CuAl2-type CuIn2 in I4/mcm, No. 140 | PET-OMat-S (machine-learned potential) | ΔHf 0.0 eV atom⁻¹
copper scandium oxide (Cu2Sc2O5) in Pna21, No. 33 | r²SCAN | ΔHf -2.4 eV atom⁻¹
MgSbSe2I in C2/m, No. 12 | PET-OMAD-S (machine-learned potential) | ΔHf -0.8 eV atom⁻¹
intermetallic Sc3CoIn in P63/mmc, No. 194 | vdW-DF-cx (remark: doubtful: it includes the strain energy of another functional's geometry) | ΔHf -0.4 eV atom⁻¹
scandium zinc nitride (Sc3ZnN) in Pm-3m, No. 221 | PET-MAD-S 1.6 (machine-learned potential) | ΔHf -1.1 eV atom⁻¹
Pd2InS3 in P-3m1 | r²SCAN | ΔHf -0.5 eV atom⁻¹
intermetallic Co5Pt2 in C2/m, No. 12 | r²SCAN | ΔHf -0.1 eV atom⁻¹
KLiFe2Br8 in P-3 | r²SCAN+U+rVV10 | ΔHf -1.1 eV atom⁻¹
BaPd2In2 in P4/nmm | r²SCAN+rVV10 | ΔHf -0.7 eV atom⁻¹
potassium sodium tungsten oxide (KNa3WO5) in C2/m, No. 12 | r²SCAN | ΔHf -2.2 eV atom⁻¹
MgGa2Se2S2 in C2, No. 5 | GGA-PBEsol | ΔHf -0.8 eV atom⁻¹
La4Au2Zn3Ag3 in Fmm2 | rMS-RPBEl (remark: doubtful: it includes the strain energy of another functional's geometry) | ΔHf -0.5 eV atom⁻¹
intermetallic MnAu9Cu2 in P4/mmm, No. 123 | r²SCAN (remark: doubtful: it includes the strain energy of another functional's geometry) | ΔHf -0.1 eV atom⁻¹
intermetallic ScTi2Ni9 in P4/mmm, No. 123 | r²SCAN | ΔHf -0.4 eV atom⁻¹
intermetallic La3ZnGa3 in C2/m, No. 12 | r²SCAN | ΔHf -0.6 eV atom⁻¹
strontium silver gallium sulfide (SrAg2GaS4) in I-42m, No. 121 | HSE (remark: doubtful: it includes the strain energy of another functional's geometry) | ΔHf -0.9 eV atom⁻¹